## C₆GeSi₅ (space group P3m1, no. 156)
PET-OMat-S (machine-learned potential) results
unit-cell volume: 129.1 Å³
number of atoms in the cell: 12